First-principles data

DFT (r2SCAN) gives MgZnO2 [R-3m] a volume of the conventional unit cell (hexagonal axes) of 114.0 Å³ and a number of formula units Z of 3.

DFT (r2SCAN) gives Cs2NaNbOH5 [I4mm] a volume of the conventional unit cell of 363.6 Å³ and a number of formula units Z of 2.

DFT-PBEsol gives Ba2SrAg [Pnma] a volume of the conventional unit cell of 700.6 Å³ and a number of atoms in the cell of 16.

DFT (r2SCAN) gives LaOsTcO6 [P-31c] a volume of the conventional unit cell of 246.4 Å³ and a number of formula units Z of 2.

PET-OMat-S+D3(BJ) (machine-learned potential) gives In6As5P [P31m] a volume of the conventional unit cell (Z = 1) of 336.8 Å³.

MACE-MPA-0 (machine-learned potential) predicts that ZrS [P-62m] has a volume of the conventional unit cell of 119.2 Å³ and a number of formula units Z of 3.

r²SCAN+rVV10 gives HgCl2 [Pnma] a volume of the conventional unit cell of 316.4 Å³, a number of atoms in the cell of 12 and a volume per atom of 26.37 Å³.

DFT-PBE gives FeCoNi [Imm2] a volume of the conventional unit cell of 67.02 Å³, a number of formula units Z of 2 and a volume per atom of 11.17 Å³.

PET-OMAD-S+D3(BJ) (machine-learned potential) gives Al2SeS [R3m] a volume of the conventional unit cell (hexagonal axes, 12 atoms) of 261.8 Å³.

MACE-MPA-0 (machine-learned potential) predicts that AgMnAsS3 [Cc] (remark: not the ground state) has a volume of the conventional unit cell (24 atoms) of 535.4 Å³.

WC predicts that Ga2STe2 [Imm2] has a volume of the conventional unit cell (Z = 2) of 284.3 Å³ and a volume per atom of 28.43 Å³.

DFT-PBEsol gives L12 Pd3Pt [Pm-3m] a volume of the conventional unit cell (4 atoms) of 58.70 Å³.

DFT-PBEsol gives NbZrInC [P-3m1] a volume of the conventional unit cell (8 atoms) of 133.1 Å³.

DFT (r2SCAN) predicts that Si13As9 [P2/m] has a volume of the conventional unit cell of 1144 Å³ and a number of formula units Z of 2.

HISS gives Mg4PdHg2 [R-3m] a volume of the conventional unit cell (hexagonal axes, Z = 3) of 431.9 Å³.

SevenNet-0 (machine-learned potential) gives MgGa2O4 [Pnma] a volume of the conventional unit cell of 275.2 Å³ and a number of formula units Z of 4.

DFT (r2SCAN) predicts that NaAg5Po2F2 [I4/mmm] has a volume of the conventional unit cell (20 atoms) of 410.4 Å³.

r²SCAN+rVV10 predicts that Cs4K3LiBr8 [R-3m] has a volume of the conventional unit cell (hexagonal axes) of 1851 Å³ and a number of formula units Z of 3.

DFT (r2SCAN) gives IrBi2 [Pa-3] a volume of the conventional unit cell (Z = 4) of 298.6 Å³ and a volume per atom of 24.88 Å³.

PBE0 gives Sc2Ti2O7 [C2/m] a volume of the conventional unit cell (Z = 2) of 286.7 Å³ and a volume per atom of 13.03 Å³.

DFT-PBEsol predicts that SnSiGeO6 [P1] has a volume of the conventional unit cell of 129.6 Å³ and a number of atoms in the cell of 9.

PET-OMat-S (machine-learned potential) gives Cu2GePAs [P4mm] a volume of the conventional unit cell (5 atoms) of 89.93 Å³.

PET-OMat-S (machine-learned potential) gives Mg2Cd3S5 [Cm] a volume of the conventional unit cell of 497.5 Å³ and a number of atoms in the cell of 20.

DFT (r2SCAN) predicts that MgZn5STe2Se3 [Pm] has a volume of the conventional unit cell (12 atoms) of 295.5 Å³.

DFT (r2SCAN) gives TiGeO4 [I-4m2] a volume of the conventional unit cell of 132.4 Å³, a number of atoms in the cell of 12 and a volume per atom of 11.03 Å³.

DFT (r2SCAN) predicts that InPd [P-6m2] has a volume of the conventional unit cell (2 atoms) of 36.69 Å³.

DFT-PBE gives BiVO4 [Ama2] a volume of the conventional unit cell (24 atoms) of 381.4 Å³.

HSEsol predicts that Ba5Al16S29 [P1] has a volume of the conventional unit cell of 1136 Å³ and a number of atoms in the cell of 50.

DFT (r2SCAN) predicts that Mg2La3Ga [Cmmm] has a volume of the conventional unit cell of 357.4 Å³ and a number of atoms in the cell of 12.

r²SCAN+rVV10 gives IrCoGe4 [P4/mmm] a volume of the conventional unit cell (Z = 1) of 94.71 Å³.

DFT-PBEsol predicts that Ba3SrO8 [Imm2] has a volume of the conventional unit cell of 466.4 Å³ and a number of formula units Z of 2.

hybrid DFT (HSE06) predicts that AlPO4 [P2/c] has a volume of the conventional unit cell of 94.23 Å³ and a number of formula units Z of 2.